Simulation summary

Q: What does r2SCAN+D4 give for trigonal Au3MgZn2 in P-3m1?
A: The cell volume V (6 atoms) is 96.47 Å³ and the volume per atom is 16.08 Å³.

Q: What does SevenNet-l3i5 (machine-learned potential) give for anatase TiO2?
A: The cell volume V is 140.8 Å³ and the number of atoms in the cell is 12.

Task: estimate the r2SCAN result for monoclinic Hg2RhTaO6 in C2/m.
Answer: cell volume V (Z = 2) 237.8 Å³ and volume per atom 11.89 Å³

Task: estimate the PET-OMat-S (machine-learned potential) result for GdTaO4 in P2/c.
Answer: cell volume V 155.7 Å³ and number of formula units Z 2

Task: estimate the PBEsol result for triclinic La4Cu6MnS10 in P-1.
Answer: cell volume V (21 atoms) 388.5 Å³

Task: estimate the r2SCAN+U result for monoclinic CoAsO2Cl in P2_1/m.
Answer: cell volume V 147.7 Å³, number of atoms in the cell 10 and volume per atom 14.77 Å³

Q: What does r2SCAN+D3(BJ)-ATM give for Ga7P6As in Cm?
A: The cell volume V (28 atoms) is 570.3 Å³.

Q: What does optB86b-vdW give for Hg(SCN)2 in C2/m?
A: The cell volume V is 274.8 Å³, the number of atoms in the cell is 14 and the volume per atom is 19.63 Å³.

Task: estimate the SevenNet-l3i5 (machine-learned potential) result for rhombohedral CsAuF6 in R-3.
Answer: cell volume V (hexagonal axes) 462.9 Å³, number of atoms in the cell 24 and volume per atom 19.29 Å³

Task: estimate the r2SCAN result for In3Ga3AlAs7 in R3m.
Answer: cell volume V (hexagonal axes, 42 atoms) 1058 Å³

Task: estimate the PET-OMAD-S (machine-learned potential) result for trigonal Hf2AlRu3 in P-3m1.
Answer: cell volume V 92.23 Å³ and number of atoms in the cell 6

Task: estimate the r2SCAN+rVV10 result for monoclinic AuTaSbS5 in C2/m.
Answer: cell volume V 698.6 Å³ and number of atoms in the cell 32